- Li₅SbO₅ [C2/m, monoclinic]: r2SCAN, averaged at 300 K, over all directions average effective mass of holes 1.85 m0
- Mg₁₀ZnO₁₀(OH)F [R3̄m, rhombohedral]: r2SCAN+rVV10, averaged at 300 K average effective mass of holes 3.39 m0